compound, symmetry, theory, result
TiTaW2, "P4mm, #99", AM05, lowest optical phonon at the zone centre (negative if imaginary) 111.6 cm⁻¹
ScAu2Cd, "Fm-3m, #225", r2SCAN meta-GGA, bulk modulus 114 GPa
InAl2P2As, I-4m2, DFT (PBEsol), lattice constant a 4.009 Å; lattice constant c 17.02 Å; density 3.709 g/cm³; mean distance to the nearest neighbour 2.422 Å
BaCdTe2, "I4/mcm, #140", r²SCAN+rVV10, calculated band gap 1.47 eV
KBi2O4, "R32, #155", HSE06 hybrid DFT, calculated least direct gap 2.14 eV
Sr2ThMn2As4, "C2/m, #12", r2SCAN meta-GGA, "hole mass in the heaviest direction 2.48 mₑ; holes' distance to the next band at their edge 0.95 eV; electrons' least distance to the next band, among the states near their edge 0.71 eV; holes' least distance to the next band, among the states near their edge 0.40 eV"
La3PdPt2Sn3, P-62m, r2SCAN meta-GGA, density 9.77 g/cm³; cohesive energy 5.22 eV/atom; states at Fermi level 0.337 per eV per atom
germanium disulfide, "I-42d, #122", time-dependent LDA, main peak of electron energy loss by TDDFT 18.9 eV
AcCuSn, "P63/mmc, #194", r2SCAN meta-GGA, density 8.27 g/cm³; cohesive energy 4.19 eV/atom; states at Fermi level 0.185 per eV per atom
LiOsO2(OH)2, "Fdd2, #43", a study of an altermagnet's splitting in HSE06 (with r²SCAN's k-mesh correction), mean altermagnetic splitting in HSE06 0.082 eV
TiPtSi2, Pmn21, PET-OMAD-S (machine-learned potential), shear modulus (Hill average) 53.64 GPa; Young's modulus (Hill average) 144.2 GPa; highest zone-centre vibration of the computed cell 395.1 cm⁻¹; Poisson's ratio (Hill average) 0.344; longitudinal speed of sound in a polycrystal 5.242 km/s; transverse speed of sound in a polycrystal 2.555 km/s
CrO(AsO4), "Cc, #9", r2SCAN meta-GGA, density 3.45 g/cm³; cohesive energy 4.47 eV/atom